DFT results

Q: What does HSE give for NiAs-type IrSn (ε_biax = +1% in the (11-20) plane) (remark: without LO-TO splitting)?
A: The highest-frequency Γ mode without LO–TO splitting is 174 cm^-1.

Q: What does r2SCAN+SOC give for mobile holes (h⁺) in Au3SbS3 [R3c, #161]?
A: The maximum S²σ/τ at 300 K for abs(S) ≥ 100 μV/K is 3.2 ×10¹⁰ W/(m K² s).